r²SCAN predicts that LaZn2 (space group P6/mmm, hexagonal) has a unit-cell volume of 68.37 Å³ and a number of atoms in the cell of 3. PBE gives SrGa2Zn2 (space group Imm2, orthorhombic) a unit-cell volume of 209.1 Å³, a number of atoms in the cell of 10 and a volume per atom of 20.91 Å³. r²SCAN gives CaRhN (space group P4_2/mmc, tetragonal) a unit-cell volume of 96.67 Å³ and a number of atoms in the cell of 6. PBE gives HfSnGe2Si2N8 (space group Pm) a unit-cell volume of 186.7 Å³ and a number of atoms in the cell of 14. r2SCAN+rVV10 gives Ca2Pd8B2H (space group Cmmm, orthorhombic) a unit-cell volume (26 atoms) of 386.9 Å³. PBE predicts that UCoC2 (space group P4/nmm) has a unit-cell volume of 88.08 Å³, a number of atoms in the cell of 8 and a volume per atom of 11.01 Å³. MACE-MPA-0 (machine-learned potential) predicts that Ga2NP (space group Pmn2_1, orthorhombic) has a unit-cell volume (8 atoms) of 128.3 Å³. PBEsol gives In3Al2P5 (space group Imm2, orthorhombic) a unit-cell volume of 463.7 Å³, a number of formula units Z of 2 and a volume per atom of 23.19 Å³. r2SCAN+rVV10 gives Cs2KAu3Bi2 (space group R-3m, rhombohedral) a unit-cell volume (hexagonal axes) of 855.6 Å³ and a number of formula units Z of 3. r²SCAN gives HfMn4Zn (space group F-43m, cubic) (remark: doubtful: a missing or small moment may come from starting with too little spin, or none) a unit-cell volume (Z = 4) of 305.2 Å³. r2SCAN+rVV10 gives Bi7MoSb24S48 (space group Cm, monoclinic) a unit-cell volume of 3971 Å³ and a number of atoms in the cell of 160. SG4 predicts that ordered BeHg2Se2.5Te0.5 (space group P3m1, trigonal) has a unit-cell volume of 305.6 Å³, a number of atoms in the cell of 12 and a volume per atom of 25.46 Å³.